First-principles data

1. Hf3ZrO8 (P1), Fe on Hf's site, site 1a at 0.53 0.5 0.94: r2SCAN with HSE06 band edges emission FWHM at room temperature for hole capture in charge state -2 0.59 eV
2. monoclinic Al2CaO4 (P21/c, No. 14), nitrogen substitutional on oxygen (NO), site multiplicity 4, Wyckoff letter e, coordinates 0.21 0.07 0.04: r2SCAN with HSE06 band edges 300 K emission peak width (FWHM) for capture of a CBM electron by the 0 charge state 0.75 eV
3. LiNbO3-type ZnSnO3 (R3c), Al on Sn's site: r2SCAN with HSE06 band edges 300 K emission peak width (FWHM) for capture of a CBM electron by the 0 charge state 0.63 eV
4. MgAl2TiO6 (R3), Sc on Mg's site: r2SCAN with HSE06 band edges (remark: further charges may be stable) emission FWHM at room temperature for hole capture in charge state 0 0.67 eV
5. Y3TaO7 (C2221), F on O's site, site 8c at 0.18 0.37 0.54: r2SCAN with HSE06 band edges emission FWHM at room temperature for hole capture in charge state 0 0.70 eV
6. YSc3O6 (P21/m), Co on Sc's site, site 2e at 0.17 0.25 0.59: r2SCAN with HSE06 band edges 300 K emission peak width (FWHM) for capture of a CBM electron by the +1 charge state 0.54 eV
7. cubic TeZn, titanium substitutional on zinc (TiZn): r2SCAN+rVV10 with HSE06 band edges 300 K emission peak width (FWHM) for capture of a CBM electron by the +1 charge state 0.21 eV
8. trigonal Ba3MgO9Ta2 (P-3m1, No. 164), nitrogen substitutional on oxygen (NO), site multiplicity 3, Wyckoff letter e, coordinates 0.5 0 0: r2SCAN with HSE06 band edges 300 K emission peak width (FWHM) for capture of a CBM electron by the 0 charge state 0.67 eV
9. monoclinic HfLi2O3 (C2/c, No. 15), oxygen vacancy (VO), on the 8f position with (x, y, z) = (0.23, 0.42, 0.51): r2SCAN with HSE06 band edges emission FWHM at room temperature for hole capture in charge state +1 0.71 eV
10. orthorhombic AgNbRb2S4 (Fddd, No. 70), tungsten substitutional on niobium (WNb): r2SCAN+rVV10 with HSE06 band edges emission FWHM at room temperature for hole capture in charge state 0 0.33 eV
11. marcasite FeS2 (Pnnm), P on S's site: r2SCAN with HSE06 band edges (remark: further charges may be stable) 300 K emission peak width (FWHM) for capture of a CBM electron by the 0 charge state 0.32 eV
12. YAG (Al5O12Y3) (Ia-3d, No. 230), chromium substitutional on yttrium (CrY): hybrid DFT (HSE06) (remark: further charges may be stable) emission FWHM at room temperature for hole capture in charge state -1 0.78 eV